Calculated properties

## bilayer with MoTe₂ on top of PtSeTe
r2SCAN+rVV10 with HSE06 band edges results
conduction band offset ΔEc (positive if lower in the bottom layer): -0.0652 eV

## bilayer with SnS₂ on top of SbI₃
r2SCAN+rVV10 with HSE06 band edges results
conduction band offset ΔEc (positive if lower in the bottom layer): -0.878 eV

## bilayer with PtSe₂ on top of ZrNI
r2SCAN+rVV10 with HSE06 band edges results
conduction band offset ΔEc (positive if lower in the bottom layer): 0.168 eV

## bilayer with HfS₂ on top of MoₓW₁₋ₓS₂ (x = 0.75)
r2SCAN+rVV10 with HSE06 band edges results
conduction band offset ΔEc (positive if lower in the bottom layer): -0.760 eV

## MoTeS on HgI2
r2SCAN+rVV10 with HSE06 band edges results
conduction band offset ΔEc (positive if lower in the bottom layer): -0.851 eV

## bilayer with antimonene on top of SnS
r2SCAN+rVV10 with HSE06 band edges results
conduction band offset ΔEc (positive if lower in the bottom layer): -0.415 eV

## bilayer with MgI₂ on top of GeI₂
r2SCAN+rVV10 with HSE06 band edges results
conduction band offset ΔEc (positive if lower in the bottom layer): 1.08 eV

## CH on PtS2
r2SCAN+rVV10 with HSE06 band edges results
conduction band offset ΔEc (positive if lower in the bottom layer): 3.18 eV

## bilayer with MoₓW₁₋ₓSe₂ (x = 0.75) on top of HfNCl
r2SCAN+rVV10 with HSE06 band edges results
conduction band offset ΔEc (positive if lower in the bottom layer): 0.348 eV

## bilayer with HfS₂ on top of ZrSeS
r2SCAN+rVV10 with HSE06 band edges results
conduction band offset ΔEc (positive if lower in the bottom layer): -0.00558 eV

## Mo0.5W0.5S2 on MoTe2
r2SCAN+rVV10 with HSE06 band edges results
conduction band offset ΔEc (positive if lower in the bottom layer): -0.240 eV

## bilayer with LaOI on top of SbI₃
r2SCAN+rVV10 with HSE06 band edges results
conduction band offset ΔEc (positive if lower in the bottom layer): 1.55 eV

## bilayer with ZrSeS on top of PtSeTe
r2SCAN+rVV10 with HSE06 band edges results
remark: unreliable, as it has next to no gap
conduction band offset ΔEc (positive if lower in the bottom layer): -0.965 eV

## bilayer with MoₓW₁₋ₓS₂ (x = 0.5) on top of PtTe₂
r2SCAN+rVV10 with HSE06 band edges results
conduction band offset ΔEc (positive if lower in the bottom layer): -0.017 eV

## bilayer with YOBr on top of HfS₂
r2SCAN+rVV10 with HSE06 band edges results
conduction band offset ΔEc (positive if lower in the bottom layer): 2.74 eV

## bilayer with MoₓW₁₋ₓSe₂ (x = 0.5) on top of WSe₂
r2SCAN+rVV10 with HSE06 band edges results
conduction band offset ΔEc (positive if lower in the bottom layer): -0.143 eV